Q: What does DFT-r2SCAN give for the (001) surface of BePd3 (space group Cmcm, orthorhombic) (top layer Pd, then PdBe)?
A: The perpendicular relaxation of the outermost palladium atoms away from the slab's central plane is -0.14 Å.

Task: estimate the DFT-r2SCAN result for the (001) surface of Ru2Si (space group Pnma, orthorhombic) (top layer Ru, then Si).
Answer: perpendicular relaxation of the outermost ruthenium atoms away from the slab's central plane -0.26 Å

Q: What does DFT-r2SCAN give for the (101) surface of MgO4ZnZr (space group Imma, orthorhombic) (top layer half a plane of Mg, then Zn)?
A: The perpendicular relaxation of the outermost magnesium atoms away from the slab's central plane is -0.22 Å.

Task: estimate the DFT-r2SCAN result for the (111) surface of FeIr3 (space group Pm-3m, cubic) (top layer FeIr3, then FeIr3).
Answer: perpendicular relaxation of the outermost iridium atoms away from the slab's central plane -0.05 Å and perpendicular relaxation of the outermost iron atoms away from the slab's central plane -0.07 Å

Q: What does DFT-r2SCAN give for the (21-31) surface of O12VY6 (space group R-3, rhombohedral) (top layer O, then O and 2 O)?
A: The perpendicular relaxation of the outermost oxygen atoms away from the slab's central plane is -0.24 Å.

Q: What does DFT-r2SCAN give for the (0001) surface of ErAl2Ge2 (space group P-3m1) (ending in Al over Ge)?
A: The perpendicular relaxation of the outermost aluminum atoms away from the slab's central plane is -0.11 Å.

Task: estimate the DFT-r2SCAN result for the (10-11) surface of 2H-Ag (top layer Ag, then Ag).
Answer: perpendicular relaxation of the outermost silver atoms away from the slab's central plane -0.07 Å

Task: estimate the DFT-r2SCAN result for the (210) surface of NiYb (space group Pnma, orthorhombic) (top layer Ni, then Yb).
Answer: perpendicular relaxation of the outermost nickel atoms away from the slab's central plane -0.32 Å

Q: What does DFT-r2SCAN give for the (201) surface of Ca2GeB2O7 (space group P-421m) (ending in O over O, O and B)?
A: The perpendicular relaxation of the outermost oxygen atoms away from the slab's central plane is -0.14 Å.

Task: estimate the r²SCAN+U result for the (001) surface of Al2Ca2HMnO13Si3 (space group P21/m, monoclinic) (top layer half a plane of Al, then CaO).
Answer: perpendicular relaxation of the outermost aluminum atoms away from the slab's central plane -0.48 Å

Task: estimate the r²SCAN+rVV10 result for the (0001) surface of NaDySe2 (space group R-3m) (ending in half a plane of Na over Se).
Answer: perpendicular relaxation of the outermost sodium atoms away from the slab's central plane -0.43 Å

Q: What does DFT-r2SCAN give for the (100) surface of Ba2ZnMoO6 (space group Fm-3m) (ending in half a plane of Ba over O)?
A: The perpendicular relaxation of the outermost barium atoms away from the slab's central plane is -0.28 Å.

Q: What does DFT-r2SCAN give for the (101) surface of CaNi4Sn2 (space group I4/mcm) (ending in Ni over Sn)?
A: The perpendicular relaxation of the outermost nickel atoms away from the slab's central plane is -0.31 Å.

Q: What does DFT-r2SCAN give for the (010) surface of BaPb (space group Cmcm) (ending in Ba over Pb)?
A: The perpendicular relaxation of the outermost barium atoms away from the slab's central plane is -0.08 Å.

Task: estimate the DFT-r2SCAN result for the (100) surface of Ge3O4 (space group P42/mbc, tetragonal) (top layer Ge (out of GeO2), then 2 O (out of GeO2) and Ge).
Answer: perpendicular relaxation of the outermost germanium atoms away from the slab's central plane -0.20 Å

Task: estimate the DFT-r2SCAN result for the (10-11) surface of GeSSc2 (space group R-3m, rhombohedral) (top layer half a plane of Ge, then Sc).
Answer: perpendicular relaxation of the outermost germanium atoms away from the slab's central plane -1.04 Å